Calculated properties

triclinic MoO₅V (P1̄) by r²SCAN+U -> shortest V–O distance 1.66 Å, shortest Mo–O distance 1.75 Å
tetragonal AgAt₄Ga (I4̄) by r²SCAN+rVV10 -> shortest Ga–At distance 2.67 Å, shortest Ag–At distance 2.90 Å
monoclinic CrIr₃Rh (Cm) by r²SCAN -> shortest Cr–Ir distance 2.65 Å, closest Ir–Ir contact distance 2.66 Å, shortest Rh–Ir distance 2.67 Å
hexagonal GeSn₂Sr₆ (P6̄2m) by r²SCAN -> shortest Sr–Ge distance 3.32 Å, shortest Sr–Sn distance 3.35 Å
K3NaAg2Sb2 (Pm) by r²SCAN+rVV10 -> shortest Ag–Sb distance 2.69 Å, shortest Na–Sb distance 3.37 Å, shortest K–Sb distance 3.41 Å, shortest K–Na distance 3.49 Å, closest K–K contact distance 3.55 Å
KAuS3 (C2/c) by r²SCAN+rVV10 -> closest S–S contact distance 2.10 Å, shortest Au–S distance 2.29 Å, shortest K–S distance 3.14 Å
MoIr7 (Fm-3m) by r²SCAN -> closest Ir–Ir contact distance 2.73 Å, shortest Mo–Ir distance 2.73 Å
orthorhombic Al₂Cu₃Pt₃ (Pmmm) by r²SCAN -> closest Cu–Cu contact distance 2.59 Å, shortest Pt–Al distance 2.61 Å, shortest Pt–Cu distance 2.61 Å
trigonal BaO₆PoSn (P312) by r²SCAN -> shortest Po–O distance 2.05 Å, shortest Sn–O distance 2.08 Å, shortest Ba–O distance 2.72 Å
monoclinic AgFeO₇P₂ (P2₁/c) by r²SCAN+U -> shortest P–O distance 1.50 Å, shortest Fe–O distance 1.95 Å, shortest Ag–O distance 2.37 Å
monoclinic AgCu₄Pd₇ (C2/m) by r²SCAN -> shortest Pd–Cu distance 2.65 Å, closest Pd–Pd contact distance 2.66 Å, shortest Pd–Ag distance 2.72 Å
rhombohedral Cl₆LiNb (R3̄) by r²SCAN+rVV10 -> shortest Nb–Cl distance 2.36 Å, shortest Li–Cl distance 2.56 Å
triclinic CrFeO₆Sr₂ (P1) by r²SCAN+U -> shortest Cr–O distance 1.78 Å, shortest Fe–O distance 1.91 Å, shortest Sr–O distance 2.61 Å
monoclinic S₂Sc₆Se₃Sn (C2/m) by r²SCAN -> shortest Sc–S distance 2.57 Å, shortest Sc–Se distance 2.68 Å, shortest Sc–Sn distance 2.78 Å
orthorhombic CaGePd (Imm2) by r²SCAN -> shortest Pd–Ge distance 2.56 Å, shortest Ca–Ge distance 3.04 Å, shortest Ca–Pd distance 3.04 Å
orthorhombic LaLiN₃Pa (Cmcm) by r²SCAN -> shortest Li–N distance 1.93 Å, shortest Pa–N distance 2.29 Å, shortest La–N distance 2.52 Å
monoclinic Fe₃Se₄ (C2/m) by r²SCAN -> shortest Fe–Se distance 2.45 Å
orthorhombic Mo₃Ta₃W₂ (Immm) by r²SCAN -> shortest W–Mo distance 2.69 Å, shortest Ta–Mo distance 2.77 Å
Pd9PtBi2 (P4/mmm) by r²SCAN -> closest Pd–Pd contact distance 2.78 Å, shortest Pd–Pt distance 2.78 Å, shortest Pd–Bi distance 2.82 Å
triclinic C₁₀H₁₅Cl₂N₃Zn (P1̄) by r²SCAN+rVV10 -> shortest H–C distance 1.08 Å, shortest N–C distance 1.27 Å, shortest N–Zn distance 2.10 Å, shortest Zn–Cl distance 2.27 Å
orthorhombic MgNi₂O₃ (Immm) by r²SCAN+U -> shortest Mg–O distance 2.09 Å, shortest Ni–O distance 2.09 Å
monoclinic CaLa₈Y₂ (C2/m) by r²SCAN -> closest La–La contact distance 3.60 Å, shortest La–Y distance 3.64 Å, shortest Ca–La distance 3.79 Å
tetragonal AgAu₂Te₄ (I4₁/a) by r²SCAN+rVV10 -> shortest Au–Te distance 2.68 Å, shortest Ag–Te distance 2.84 Å
orthorhombic AgAu₄Cu₅ (Pmmm) by r²SCAN -> shortest Cu–Au distance 2.68 Å, shortest Cu–Ag distance 2.69 Å
monoclinic BaBi₂Rh₂ (P2₁/m) by r²SCAN+rVV10 -> shortest Rh–Bi distance 2.71 Å, shortest Ba–Rh distance 3.20 Å
tetragonal Co₃Ga₄Ni (P4/mmm) by r²SCAN -> shortest Co–Ga distance 2.46 Å, shortest Ni–Ga distance 2.49 Å
cubic MgPdRuSn (F4̄3m) by r²SCAN -> shortest Mg–Pd distance 2.75 Å, shortest Mg–Ru distance 2.75 Å, shortest Ru–Sn distance 2.75 Å
rhombohedral HfS₈Tl₃Y₃ (R3̄m) by r²SCAN+rVV10 -> shortest Hf–S distance 2.58 Å, shortest Y–S distance 2.71 Å, shortest Tl–S distance 3.19 Å
tetragonal Pd₆SbY (P4/mmm) by r²SCAN -> closest Pd–Pd contact distance 2.82 Å, shortest Pd–Sb distance 2.85 Å, shortest Y–Pd distance 2.85 Å
hexagonal LaTlZn (P6₃/mmc) by r²SCAN -> shortest Zn–Tl distance 2.75 Å, shortest La–Zn distance 3.40 Å
monoclinic Cl₈In₃K₂ (C2/m) by r²SCAN+rVV10 -> shortest In–Cl distance 2.48 Å, shortest K–Cl distance 3.03 Å
tetragonal AgBiF₄ (I4₁md) by r²SCAN -> shortest Bi–F distance 2.16 Å, shortest Ag–F distance 2.40 Å